Calculations on orthorhombic Ir3Lu2Si5 (Ibam, no. 72) with r²SCAN yield a conventional cell volume (40 atoms) of 645.2 Å³.